DFT results

Q: What does DFT-r2SCAN give for the (10-11) surface of TiAs (P63/mmc) (ending in As over Ti and As)?
A: The WF is 4.4 eV.

Q: What does DFT-r2SCAN give for SrMnRhGe₂(001) surface (I4̄m2, #119) (top layer Sr, then Ge)?
A: The WF is 2.5 eV.

Q: What does DFT-r2SCAN give for Sc₄Ni₂IrCu(0001) surface (R3̄m, #166) (top layer Cu, then Sc)?
A: The WF is 3.6 eV.

Task: estimate the DFT-r2SCAN result for CaWB₃(100) surface (P2₁/m, #11) (top layer B, then B).
Answer: WF 3.5 eV